HSE06 run on BiO6ScU (P-31c, No. 163), O 1s core level finished: binding energy from the valence band top = 527.03 eV
r²SCAN run on AgAlS2 (silver aluminum disulfide) (P3m1, No. 156), S 2p core level, reference: 2H-TaS2, in space group 194 finished: binding energy from the valence band top = 160.77 eV, binding energy shift = -0.04 eV, initial state part of the shift = -0.70 eV, screening part of the shift = 0.66 eV
HSE06 run on cubic germanium monotelluride, Ge 3d5/2 core level finished: binding energy from the valence band top = 29.45 eV
r²SCAN run on wurtzite-stannite copper zinc silicon sulfide, Si 2p core level, reference: silicon, in space group 227 finished: binding energy from the valence band top = 101.24 eV, binding energy shift = 2.45 eV, initial state part of the shift = 2.06 eV, screening part of the shift = 0.39 eV